BaLa2O2 [I4/mmm, #139] by HSE06 → theoretical electronic band gap 0.00 eV
LaMg8Ni4 [I4/mmm] by r2SCAN → ħω_p (intraband, unscreened) 3.29 eV, lowest of the three principal unscreened plasma energies 2.78 eV, lowest bulk plasmon energy 12.05 eV, localised surface plasmon Q factor (−ε_1/ε_2) for 633 nm light 0.20, absorptance averaged over the solar spectrum in the opaque limit 34 %, visible light transmittance of a 10 nm film 23 %
Pb2Cu(PO4)2 [C2/m, #12] by r2SCAN → nearest-neighbour P–O distance 1.53 Å, nearest-neighbour Cu–O distance 1.92 Å, nearest-neighbour Pb–O distance 2.46 Å
Ba4MnGa2S6F4 [Cmce, #64] by r2SCAN → magnetization M 0.00 μB per atom
CuGaO2 [Pna21], (110) surface by r2SCAN+U+rVV10 (remark: may be polar) → γ_surf 1.18 J/m2
zinc blende gallium antimonide, +4.5% shear strain between [110] and [001] by vdW-DF-C09 → lowest Γ-point phonon frequency excluding acoustic modes (imaginary reported as negative) 218.2 cm^-1
triclinic nickel metavanadate, element: Ni by PBEsol+U+V → mean linear-response U 8.90 eV, linear-response inter-site V averaged over the ligands 1.25 eV, PBEsol+U+V d-orbital weight at the VBM 10 %
Ti2PoO6 [C2/c, #15], (100) facet by r2SCAN → γ_surf 0.87 J/m2